Simulation summary

CuMgS4 (P21/c)
functional: DFT-r2SCAN
cell volume V: 214.4 Å³
number of formula units Z: 2
volume per atom: 17.87 Å³

chalcopyrite CuInSe2
functional: PBEsol+D3
volume of the unit cell: 384.2 Å³
number of formula units Z: 4

tetragonal Zn2SnSe4 (I-4)
functional: DFT-HSE06
conventional cell volume (Z = 2): 363.6 Å³

monoclinic Ta2ZrCN2 (Pm)
functional: MACE-MPA-0 (machine-learned potential)
unit cell volume (6 atoms): 73.63 Å³

Sc2H3 (Pm-3m)
functional: DFT-r2SCAN
unit cell volume: 53.65 Å³
number of formula units Z: 1

Zn3Hg3Se5Te (C2/m)
functional: DFT-r2SCAN
cell volume (Z = 2): 552.6 Å³
volume per atom: 23.02 Å³

fcc Ar (Fm-3m)
functional: r2SCAN+D3(BJ)
remark: doubtful
cell volume V: 148.6 Å³
number of atoms in the cell: 4

orthorhombic BaZn2AlGe (Imm2)
functional: MS2
unit cell volume (10 atoms): 213.8 Å³